Simulation summary

r2SCAN predicts that Ti2FeNi [P4/mmm] has a site moments (Ti) of -0.47 μB, a site moments (Fe) of 1.63 μB and a site moments (Ni) of 0.14 μB.

PBEsol+DMFT predicts that V2GaS4 [I4_1/amd, tetragonal] (+2% [110] uniaxial strain) has a largest lasting moment of a d shell in the paramagnet of 2.386 μB and a largest instantaneous moment of a d shell of 2.689 μB.

r2SCAN-L gives Ag2HgBr2I2 [P1, triclinic] an energy of formation of -0.50 eV/atom.

r2SCAN+rVV10 gives hexagonal TaSi2(0001) deposited on orthorhombic BaMgF4(010), fit 2 (remark: this method failed a lab check: work of separation) a work of separation of 0.740 J/m².

rev-vdW-DF2 gives Mg2In2S3Te2 [P-3m1, trigonal] a volume of 26.3 Å³/atom.

r2SCAN+rVV10 gives rhombohedral LaCuO3(01-12) deposited on hexagonal MoSe2(0001) (remark: this method failed a lab check: work of separation) a work of separation of 0.62 J/m².

r2SCAN+rVV10 shifted to the HSE06 gap predicts that C9H27Ge4 [R-3, rhombohedral] has a refractive index at 589 nm (across c) of 1.77 and a refractive index at 589 nm (along c) of 1.80.

r2SCAN predicts that RbDyO2 [R-3m, rhombohedral] has a rms displacement along one axis at 298 K (Rb) of 0.105 Å, a rms displacement along one axis at 298 K (Dy) of 0.067 Å and a rms displacement along one axis at 298 K (O) of 0.080 Å.

HSE06 gives MgCd3Te4 [P-43m, cubic] a calculated band gap of 2.00 eV.

PBEsol gives Ti3V3CN5 [P3m1, trigonal] an energy of formation of -1.44 eV/atom.

a dielectric-dependent hybrid+SOC gives BaSn0.25Ti0.75O3/SrZr0.5Sn0.5O3 on BaSn0.25Ti0.75O3(001) (remark: this method failed a lab check: barrier for electrons) an electron barrier from the first layer into the second of 2.701 eV.

r2SCAN gives MnP-type PdGe [Pnma, orthorhombic] a unscreened plasma energy of free electrons of 5.16 eV, a least unscreened plasma energy over polarisations of 4.59 eV, a lowest plasmon of 17.84 eV, a sunlight absorbed by an opaque piece of 41 %, a daylight through a 10 nm film of 20 % and a width of hyperbolic range of 0.00 eV.

r2SCAN+rVV10 gives cubic C(100) deposited on tetragonal BaO2(001) a work of separation of 0.853 J/m² and a shortest distance across of 2.45 Å.

HSE06+SOC gives holes in C6H4Ag2N4 [P2_1/c, monoclinic] a Seebeck coefficient at 600 K (doping 1e+18 per cm³) of 739 μV/K, a Seebeck coefficient at 600 K (doping 1e+19 per cm³) of 540 μV/K, a Seebeck coefficient at 600 K (doping 1e+20 per cm³) of 345 μV/K and a Seebeck coefficient at 600 K (doping 1e+21 per cm³) of 170 μV/K.

r2SCAN+rVV10 predicts that Eu2OI2 [Ibam, orthorhombic] has a sizes of spin moments (with spin-orbit coupling, Eu) of 6.63 μB and a net spin moment (with spin-orbit coupling) of 13.95 μB per formula unit.

r2SCAN predicts that Ca4MgZn [P4/mmm, tetragonal] has a states at the Fermi level per eV per atom of its element (Ca 3d) of 0.76 and a states at the Fermi level per eV per atom of its element (Zn 3d) of 0.006.

r2SCAN predicts that MgNiRh4Ga2 [P4/mmm] has a bulk modulus of 196 GPa.

r2SCAN predicts that Sc6SbSe5(10-1) surface [C2/m, monoclinic] has a work function of 3.26 eV.

rev-vdW-DF2 predicts that VS2 [R-3m, rhombohedral] has an energy of formation of -1.03 eV/atom.

r2SCAN predicts that IrPtGe2 [Pmc21] has an elastic constant (C11) of 265 GPa, an elastic constant (C12) of 124 GPa, an elastic constant (C13) of 127 GPa, an elastic constant (C22) of 250 GPa, an elastic constant (C23) of 126 GPa and an elastic constant (C33) of 353 GPa.

r2SCAN+rVV10 predicts that a vertical GaSe/MoSeS heterostructure of monolayers has a binding energy of 14.53 meV/Å², a spacing of 3.543 Å and an interface dipole of -0.08 eV.

r2SCAN gives Hf4N3 [R3m, rhombohedral] a density of 13.55 g/cm³, an energy above competing phases of 53 meV/atom, a cohesive energy of 7.33 eV/atom and a states at Fermi level of 0.38 per eV per atom.

r2SCAN+rVV10 gives amorphous MgO-doped In2O3 (14.8 mol% MgO) (remark: a learned potential made the glass; this method failed its lab check; its conductivities tend to be low) a Allen-Feldman thermal conductivity (600 K) of 0.907 W/(m K).

r2SCAN+rVV10 predicts that CoRh2Te6 [C2/m] has a plasma frequency of 4.38 eV, a rms Fermi velocity of 5.74 ×10⁵ m/s, a resistivity times mean free path of 16.1 ×10⁻¹⁶ Ω m², a lowest plasma frequency of 3.53 eV, a highest plasma frequency of 5.07 eV and a resistivity times mean free path along best axis of 12.1 ×10⁻¹⁶ Ω m².

HSE06 predicts that C2H5NaO6P2Zn [P2_1/c, monoclinic] has a calculated band gap of 6.58 eV.

r2SCAN predicts that Sb4O7 [P-1] has a nearest neighbours (Sb–O) of 1.94 Å.

r2SCAN predicts that Ca2Ni3ZnSi4 [P-4m2, tetragonal] has an interband ε2 (0.5 eV) of 68, an interband ε2 (0.75 eV) of 36, an interband ε2 (1 eV) of 27, an interband ε2 (1.25 eV) of 20, an interband ε2 (1.5 eV) of 15 and an interband ε2 (2 eV) of 9.6.

r2SCAN predicts that CdZnSe2 [Pmn21] has a refractive indices for light polarised (along a) of 2.510, a refractive indices for light polarised (along b) of 2.539 and a refractive indices for light polarised (along c) of 2.528.

Experiment gives BaO (Fm-3m) a zone-centre TO phonon of 132 cm⁻¹ (cubic). B3LYP gives rock-salt BaO [Fm-3m] a TO phonon at Γ of 99.4 cm⁻¹.

PBEsol gives Fe3AlInSi3 [P-1, triclinic] (ε_biax = +2% in the (001) plane, all other strains zero) a mean in-plane stress, positive in tension of 7.384 GPa.

r2SCAN+rVV10 predicts that SrIn(BF4)F2 [P1, triclinic] has a mean Bader charge (Sr) of 1.73 e, a mean Bader charge (In) of 0.89 e, a mean Bader charge (B) of 2.52 e and a mean Bader charge (F) of -0.86 e.

r2SCAN predicts that Y2MgRh4Si3 [P-4m2] has an elastic constant (C11) of 187 GPa, an elastic constant (C12) of 143 GPa, an elastic constant (C13) of 125 GPa, an elastic constant (C33) of 182 GPa, an elastic constant (C44) of 48.0 GPa and an elastic constant (C66) of 73.5 GPa.